Q: What does r²SCAN+rVV10 give for niobium sulfide (NbS₂) in P6₃/mmc?
A: The energy above the hull (EAH) is 17 meV atom⁻¹, the cohesive energy is 5.52 eV per atom, the electronic density of states at the Fermi level N(EF) is 0.48 per eV per atom, the unenhanced Sommerfeld coefficient γ is 3.39 mJ/(mol K²) and the calculated density is 4.49 g/cc.
When NbS2 (2H, P63/mmc) is measured, the Sommerfeld coefficient is 18 mJ/(mol K²) (approximate value). When NbS2 (phase not stated) is measured, the cohesive energy is 5.68 eV per atom. When NbS2 (rhombohedral, R3m) is measured, the density is 4.4 g/cm³ (298 K).